With Boltzmann equation in PBEsol, we obtain for half-Heusler TaRuSb an average lattice thermal conductivity at 300 K (PBEsol) of 22.0 W m-1 K-1.